{"compound": "Cs₂TlCd₂Cl₇", "space_group": "I4/mmm, #139", "method": "r²SCAN+rVV10", "electron band mass [m_0]": 0.49}